Computed values

With LDA, we obtain for Be4Se3O [P-43m] a volume of the conventional unit cell (8 atoms) of 108.7 Å³. Calculations on Cs2Ce2HfSe6 [C2/m] with r²SCAN+rVV10 yield a volume of the conventional unit cell (22 atoms) of 770.9 Å³.